First-principles data

formula & space group & system & functional & static relative permittivity & observed \\
\hline
AgAuBr$_{2}$ & C2/m, #12 & - & HSEsol & 6.9 & - \\
Ba$_{2}$FeTaO$_{6}$ & Fm$\bar{3}$m, #225 & - & r²SCAN+U and HSE06 & 47.6 & - \\
CaCu$_{2}$O$_{3}$ & Pmmn, #59 & - & r²SCAN+U+rVV10, with HSE06's ε∞ & 10.5 & - \\
ZrF4 & Fddd & on the lattice of PtF4 & r2SCAN & 11.4 & - \\
AlMoO$_{3}$ & P2$_{1}$/m, #11 & - & r²SCAN+U and HSE06 & 8.2 & - \\
briartite (Cu$_{2}$FeGeS$_{4}$) & - & - & r²SCAN and PBEsol+U & 11.7 & - \\
SrMgGe2O6 & C2/c & - & r2SCAN & 9.4 & - \\
ThNBr & P4/nmm & - & r²SCAN and r²SCAN+rVV10 & 19.9 & - \\
NaMnBi & P4/nmm, #129 & - & r²SCAN+rVV10 and HSE06 & 13.8 & - \\
NaZnAsO$_{4}$ & I$\bar{4}$, #82 & +2% strain applied along the [100] axis & PBEsol & 7.7 & - \\
Li$_{3}$Al(BO$_{3}$)$_{2}$ & P$\bar{1}$, #2 & - & r2SCAN & 6.0 & static permittivity 4.2 (ceramic, at 16.8 GHz, sintered at 650 C) \\
K2Sm2IrO7 & R-3c & - & r²SCAN and HSE06 & 14.1 & - \\